Computed values

Compound	Symmetry	Theory	Electron band mass [m₀]
C18H10Cl2N4O4	P-1	r2SCAN+rVV10	2.20
triclinic In₂STe₃Zn	P1	r2SCAN+rVV10	0.21